DFT results

hexagonal ZnS(10-10) [4H polytype]/cubic PbSe(111) interface; r2SCAN+rVV10 with HSE06 band edges; valence-band offset (ZnS minus PbSe): -1.86 eV
tetragonal HgCdTe2(100) [zincblende (110)]/monoclinic MgWO4(010) interface, lattice match 2; r2SCAN+rVV10 with HSE06 band edges; valence-band offset (HgCdTe2 minus MgWO4): 2.60 eV; conduction-band offset (HgCdTe2 minus MgWO4): -1.78 eV
monoclinic ZnWO4(010)/tetragonal TeO2(101) interface; r2SCAN+rVV10 with HSE06 band edges; valence-band offset (ZnWO4 minus TeO2): -0.461 eV; conduction-band offset (ZnWO4 minus TeO2): -0.238 eV
tetragonal PbTiO3(100)/hexagonal MgTe(11-20) interface; r2SCAN+rVV10 with HSE06 band edges; valence-band offset (PbTiO3 minus MgTe): -1.94 eV; conduction-band offset (PbTiO3 minus MgTe): -2.20 eV
cubic Si(100)/tetragonal Si3Ge(110) [diamond structure (100)] interface, lattice match 2; r2SCAN+rVV10 with HSE06 band edges (remark: not checked against measurements); valence-band offset (Si minus Si3Ge): -0.28 eV; conduction-band offset (Si minus Si3Ge): 0.01 eV; vs expt.: the interface of Si with Si0.75Ge0.25: conduction band offset = 0 eV (in size, film, strained, on unstrained Si (y = 0), error 60 meV, in situ x-ray photoemission); the interface of Si0.75Ge0.25 with Si: valence band offset = 0.13 eV (Si0.75Ge0.25's edge is the higher)
rhombohedral CdCl2(0001)/cubic BaSe(100) interface, lattice match 2; r2SCAN+rVV10 with HSE06 band edges; valence-band offset (CdCl2 minus BaSe): -4.10 eV; conduction-band offset (CdCl2 minus BaSe): -1.90 eV
tetragonal InGaAs2(100) [zincblende (110)]/tetragonal Cu2HgSiTe4(001) interface; r2SCAN+rVV10 with HSE06 band edges; valence-band offset (InGaAs2 minus Cu2HgSiTe4): -0.21 eV; conduction-band offset (InGaAs2 minus Cu2HgSiTe4): -0.34 eV
rhombohedral GeTe(11-20)/cubic RbH(110) interface; r2SCAN+rVV10 with HSE06 band edges; valence-band offset (GeTe minus RbH): 3.09 eV